Computed values

compound & space group & case & method & remark & result \\
\hline
BaHgPuTe3 & P21/m & - & r2SCAN+rVV10 & - & computed energy gap 0.0 eV \\
Y$_{4}$GeTe$_{3}$ & #65 & - & r2SCAN+rVV10 & - & elastic stiffness C11 115 GPa; elastic stiffness C12 21.4 GPa; elastic stiffness C13 62.7 GPa; elastic stiffness C22 157 GPa; elastic stiffness C23 19.5 GPa; elastic stiffness C33 120 GPa \\
BaPd$_{2}$SnSb & #129 & - & DFT (r2SCAN) & - & σ$_{abs}$/V for a small spherical nanoparticle in water at λ = 400–700 nm 32 μm²/μm³; σ$_{abs}$/V for a small spherical nanoparticle in water at λ = 700–1350 nm 6.6 μm²/μm³ \\
AgCd2AlTe4 & I-42m & F on Te's site, in the growth that favours it most & r2SCAN+rVV10 with HSE06 band edges & - & formation energy (charge +1, Fermi level at VBM) 1.37 eV; formation energy (charge 0, Fermi level at VBM) 2.76 eV; formation energy (charge -1, Fermi level at VBM) 3.28 eV; formation energy (charge -2, Fermi level at VBM) 5.87 eV \\
(010)-oriented KZnScTe$_{3}$ surface & #63 & - & DFT (r2SCAN) & - & specific surface energy 0.2 J m⁻² \\
MoFe3Ir12 & P4/mmm & Ni substituting for Ir (site 4 of 5), 4.17% Ni & DFT-PBEsol & not the ground state & lattice constant a 3.786 Å; unit-cell parameter c 15.16 Å; avg. dopant–NN distance (12 neighbors) 2.671 Å; relative variation of the volume per atom -0.711 % \\
LiPb2BiTe4 & P2/m & - & r2SCAN+rVV10 & - & density-of-states mass of conduction electrons 0.23 m_e; 300 K effective density of conduction-band states N$_{C}$ 2.8e+18 cm^-3; CB1–CB2 separation 0.01 eV; hole effective mass m$_{h}$* 0.50 m_e; density of states effective mass of holes 1.2 m_e; N$_{v}$ at 300 K 3.2e+19 cm^-3 \\
BaZnGaF$_{7}$ & #14 & electron trapped by its own lattice distortion & DFT (r2SCAN) & - & trapping energy E$_{trap}$ 0.76 eV; energy level below the conduction band minimum 3.56 eV; lattice distortion energy 2.80 eV \\